Simulation summary

Zr2V2GeSi (space group P4mm) by PET-OMat-S (machine-learned potential) → volume of the conventional unit cell 100.3 Å³, number of formula units Z 1
tetragonal ordered Sc0.75Al0.25N (space group P4/mmm, no. 123) by PBEsol → cell volume (8 atoms) 84.39 Å³
Ta8B3C (space group P422) by PBEsol → volume of the unit cell (Z = 1) 158.3 Å³
Mo3S4Se2 (space group P3m1) by r2SCAN+rVV10 → volume of the unit cell (Z = 1) 169.1 Å³, volume per atom 18.79 Å³
orthorhombic yttrium barium copper oxide (space group Pmmm, no. 47) by PBE → unit cell volume (Z = 1) 176.9 Å³
orthorhombic Ba7Y3S2 (space group Cmmm, no. 65) by PBEsol → volume of the unit cell 1052 Å³, number of atoms in the cell 24
cubic TiOsIrGa (space group F-43m, no. 216) by r2SCAN → cell volume (Z = 4) 226.2 Å³
Mg2(BH4)F3 (space group R-3) by r2SCAN+rVV10 → unit cell volume (hexagonal axes) 728.4 Å³, number of formula units Z 6
monoclinic BaSn2O5 (space group C2/m, no. 12) by rigid-ion Morse (force field) → cell volume 707.8 Å³, number of formula units Z 6
orthorhombic AgPt3 (space group Pmmm, no. 47) by PET-OMAD-S (machine-learned potential) → unit cell volume 61.32 Å³, number of formula units Z 1
SrPrCuSe3 (space group Pnma) by r2SCAN+rVV10 → cell volume 616.6 Å³, number of formula units Z 4, volume per atom 25.69 Å³
orthorhombic ZrAu3 (space group Pmmn, no. 59) by r2SCAN+SOC → unit cell volume 145.0 Å³, number of formula units Z 2, volume per atom 18.12 Å³
trigonal Zr2S3Te (space group P3m1, no. 156) by vdW-DF-C09 → conventional cell volume 139.3 Å³, number of formula units Z 1
tetragonal Ti3W2Al11 (space group P4mm, no. 99) by PBE → conventional cell volume 248.2 Å³, number of formula units Z 1
B2 SiCo by PBE → unit cell volume 21.60 Å³, number of formula units Z 1
rhombohedral ordered Cd0.4Mg0.6S0.6Se0.4 (space group R3m, no. 160) by PET-MAD-S 1.6 (machine-learned potential) → unit cell volume (hexagonal axes, 30 atoms) 751.9 Å³, volume per atom 25.06 Å³